Calculated properties

When Ga6 Pt3 Y1 (P21/m) is calculated with r2SCAN, the resistivity × MFP, worst axis is 44.8 ×10⁻¹⁶ Ω m².

We ran r2SCAN on C1 Mg1 Mn2 (P63/mmc) and found that its reflection dip wavelength λ_dip is 410 nm and its dip reflectivity R_dip is 39 %.

When Sc2 Se4 Sr1(1 0 0) surface (Pnma) (terminated by Sr over Se, from the bulk band edges) is calculated with r²SCAN+rVV10, the conduction band minimum below the vacuum level is 3.25 eV.

When a Cd vacancy (VCd) in Cd4 S1 Se2 Te1 (I-42m) (at the chemical potential limit most favorable to the defect) is calculated with r²SCAN+rVV10 with HSE06 band edges, the formation energy (EF = Eg/2) is 1.94 eV.

We ran PET-OMAD-S (machine-learned potential) on Ag1 As1 Ba2 (R-3m) and found that its heat of formation is -0.61 eV per atom.

When amorphous Ta0.63Al0.24La0.13O2.13 is calculated with r²SCAN with HSE06's shift (remark: a learned potential made the glass), the calculated Eg (Tauc) is 4.825 eV and the n(633 nm) is 1.998.

We ran PET-OMAD-S (machine-learned potential) on Ag5 Ir2 (C2/m) and found that its lowest q = 0 optical phonon frequency ν_opt (minus sign if imaginary) is 81.84 cm⁻¹.

We ran MACE-MPA-0 (machine-learned potential) on MAX-phase Ta2GaC (-1.2% uniaxial deformation along [1-100]) and found that its lowest q = 0 optical phonon frequency ν_opt (minus sign if imaginary) is 59.31 cm⁻¹.

When Lu replacing Sc (LuSc) in La1 P1 Sc1 (I4/mmm) (1/10 substitution) is calculated with r²SCAN+SOC (remark: doubtful: it includes the strain energy of another functional's geometry), the energy of substitution is 0.28 eV.

We ran r2SCAN on ScPtZn2 (Fm-3m) and found that its absorption cross section per unit volume of a small sphere in water from 400 to 700 nm is 20 μm²/μm³ and its absorption cross section per unit volume of a small sphere in water from 700 to 1350 nm is 8.5 μm²/μm³.

When Fm-3m TaC(100) on P63mc ZnO(10-10) is calculated with r²SCAN+rVV10 with HSE06 band edges (remark: this method failed a lab check: a barrier's change between two metals on one substrate), the n-SBH is -0.0945 eV and the p-SBH is 2.62 eV.

We ran LDA on Al1 Mg1 Sr1 (P4/nmm) and found that its calculated bandgap energy is 0.00 eV.

We ran HSE06 on the O 1s core level of Zn2Mo3O8 (P63mc) and found that its VBM-referenced binding energy (BE) is 528.24 eV.

When rubidium metaborate (R-3c) is calculated with r²SCANh, the calculated bandgap energy is 5.42 eV.

We ran PBEsol on O5 S1 Sb1 Sc1 Zn2 (P1) and found that its electron band mass is 0.29 m0.

When Mn3 Ti1 V1 Zr1 (P4mm) is calculated with r2SCAN, the magnetic moment is 0.79 μ_B/atom.

When C1 Mg2 N1 Sc6 (Fm-3m) is calculated with r2SCAN, the cell volume per atom is 19.0 A^3/atom.

When N1 S1 Zr4 (I41md) is calculated with r2SCAN, the real dielectric function ε1(633 nm) is 3.6 and the ε2 at 633 nm is 20.

We ran r2SCAN on AuIrS2 (P63/mmc) and found that its maximum phonon frequency is 457 cm⁻¹, its average phonon frequency is 241 cm⁻¹, its θD (from mean phonon frequency) is 463 K, its maximum phonon gap width Δω_max is 106 cm⁻¹, its phonon zero-point energy EZP is 44.9 meV per atom and its specific heat cv at 298 K is 0.191 kJ/(kg K).

When Mn1 Te5 Zn4 (I-4) (T = 300 K) is calculated with r²SCAN+rVV10, the κL is 14 W m⁻¹ K⁻¹, the isotopically pure lattice thermal conductivity is 14 W m⁻¹ K⁻¹, the polycrystalline lattice thermal conductivity (100 nm grain size) is 4.4 W m⁻¹ K⁻¹, the phonon thermal diffusivity Dph is 9.9 mm²/s, the isochoric volumetric heat capacity is 1.39 MJ/(m³ K) and the anharmonic phonon linewidth as a percentage of phonon frequency (weighted by heat capacity) is 1.1.

We ran r²SCAN+rVV10 with HSE06 band edges on Cl replacing S (ClS) in Ge1 Rb2 S3 (C2/m) (most favourable growth environment for this defect, position 4i, (x, y, z) = (0.39, 0, 0.59)) and found that its defect formation energy ΔHD,q (q = +1, EF = EV) is -0.71 eV, its defect formation energy ΔHD,q (q = 0, EF = EV) is 1.37 eV and its defect formation energy ΔHD,q (q = -1, EF = EV) is 3.55 eV.

When TaFeB3 (Cmcm) is calculated with r2SCAN, the G-modulus is 213 GPa and the Young's modulus is 505 GPa.

When Ge3 Zr2 (Pmmn) is calculated with r2SCAN, the cell volume per atom is 18.5 A^3/atom.

We ran r²SCAN shifted to the HSE06 gap on NaRhF4 (P21/c) and found that its refractive index for 589 nm light polarised parallel to the a-axis is 1.69, its refractive index along the b axis at 589 nm is 1.87 and its n(589 nm, E ⊥ ab) is 1.89.

When Mn1 Sb4 Se7 (Cm) is calculated with r²SCAN+rVV10, the E_exf is 25.7 meV/Å², the exfoliation energy E_exf is 57 meV per atom and the work function difference ΔΦ between the two faces of the monolayer is 0.22 eV.

We ran r2SCAN on Ni1 Rh4 Zn3 (Pmmm) and found that its magnetic moment is 0.00 μ_B/atom.

When Cs1 Ni1 O2 (C2/c) is calculated with r²SCAN+U shifted to the HSE06 gap, the RI (long-wavelength limit) is 1.87, the ion-clamped dielectric constant is 3.50, the refractive index n (λ = 589 nm) is 1.97, the long-wavelength birefringence is 0.482, the birefringence (λ = 589 nm) is 0.632 and the Abbe number is 9.8.

We ran vdW-DF-cx on Cl6 In1 Y1 (C2) and found that its calculated bandgap energy is 3.32 eV.

We ran r²SCAN+rVV10 on P4/mmm PdHg(111) on I4/mcm Mo5Si3(100) and found that its work of separation per unit area is 3.37 J/m², its shortest film–substrate distance is 2.35 angstrom and its ΔΦ (PdHg relative to Mo5Si3) is 0.20 eV.

When Ba7Zr(BO3)6 (R-3) is calculated with r2SCAN, the splitting of the top two valence bands is 0.00 eV.

When Be1 Mg3 Se4 (P-43m) is calculated with r2SCAN, the electron band mass is 0.22 m0.

When Si replacing In (SiIn) (8-fold site) in Ca3 In3 Zn8 (C2/m) (1/6 substitution) is calculated with r2SCAN, the energy of substitution is 0.54 eV.